Calculations on K2Ac2Zr3O10 (I4/mmm) with r²SCAN yield a unit cell volume (34 atoms) of 529.4 Å³. Calculations on YHfN (P-6m2) with LDA yield a unit cell volume (6 atoms) of 99.59 Å³. With r²SCAN, we obtain for Mg2SnGeN4 (I-4) a unit cell volume (16 atoms) of 205.0 Å³. Calculations on L12 scandium trialuminide (Pm-3m) with PBE yield a unit cell volume (Z = 1) of 69.20 Å³. Calculations on K2PtI6 (Fm-3m) with r²SCAN yield a unit cell volume (Z = 4) of 1432 Å³ and a volume per atom of 39.79 Å³. Calculations on Hf3Ti2WN6 (Pm) with PET-OMat-S (machine-learned potential) yield a unit cell volume (12 atoms) of 129.3 Å³ and a volume per atom of 10.78 Å³. Calculations on SrScGa (P4/nmm) with PBEsol yield a unit cell volume of 166.1 Å³, a number of formula units Z of 2 and a volume per atom of 27.68 Å³. With r2SCAN+rVV10, we obtain for Sc2TiZn (P4/mmm) a unit cell volume (4 atoms) of 77.80 Å³. With r²SCAN, we obtain for CdZn4S2Se3 (Imm2) a unit cell volume of 450.6 Å³ and a number of atoms in the cell of 20. Calculations on monazite-type samarium orthophosphate with PBE0 yield a unit cell volume (Z = 4) of 285.8 Å³. Calculations on β-niobium subnitride with PBEsol yield a unit cell volume (9 atoms) of 118.8 Å³ and a volume per atom of 13.20 Å³. Calculations on Mo3Re7 (P3m1) with MACE-MPA-0 (machine-learned potential) yield a unit cell volume of 154.8 Å³ and a number of atoms in the cell of 10. With SevenNet-0 (machine-learned potential), we obtain for CdNiC2O6 (R-3) a unit cell volume (hexagonal axes, Z = 3) of 317.0 Å³ and a volume per atom of 10.57 Å³. With PBE, we obtain for Y4CdAs4S (R3m) a unit cell volume (hexagonal axes) of 977.2 Å³ and a number of formula units Z of 3. With r²SCAN, we obtain for Sc3CoAl3Ge2 (P-62m) a unit cell volume of 151.0 Å³ and a number of formula units Z of 1. With rVV10, we obtain for Cd5SSe2Te2 (R3m) a unit cell volume (hexagonal axes) of 951.5 Å³ and a number of formula units Z of 3. Calculations on Al8BC5 (R-3m) with PBEsol yield a unit cell volume (hexagonal axes, Z = 3) of 496.0 Å³ and a volume per atom of 11.81 Å³. Calculations on SnV2O7 (Pa-3) with r²SCAN yield a unit cell volume (Z = 4) of 674.8 Å³. With r2SCAN+rVV10, we obtain for CaCo2GeP (I4mm) a unit cell volume of 146.6 Å³ and a number of formula units Z of 2. Calculations on Ir4RhAl5 (P4/m) with r2SCAN+SOC yield a unit cell volume of 133.6 Å³, a number of atoms in the cell of 10 and a volume per atom of 13.36 Å³. With PET-OMat-S (machine-learned potential), we obtain for TiZrNbN2 (R3m) a unit cell volume (hexagonal axes) of 192.8 Å³ and a number of atoms in the cell of 15. With r2SCAN+rVV10, we obtain for Ti5NbC5 (C2/m) a unit cell volume of 246.6 Å³ and a number of formula units Z of 2. With PET-MAD-S 1.6 (machine-learned potential), we obtain for Mg2ZrAg2Ga2 (C2/m) a unit cell volume (14 atoms) of 265.2 Å³. Calculations on Nb2Mn (P-3m1) with PBE yield a unit cell volume of 46.84 Å³ and a number of formula units Z of 1.